Calculations on Cu2CaS2 (P-3m1, trigonal) with r²SCANh yield a net spin moment of 0.00 μ_B/atom.

Calculations on AlNbHf2 (P4/mmm, tetragonal) with HISS yield a mean density of states in a window of roughly ±0.2 eV centred on E_F of 0.771 states/eV per atom and an average electron speed at the Fermi level of 3.236 10⁵ m/s.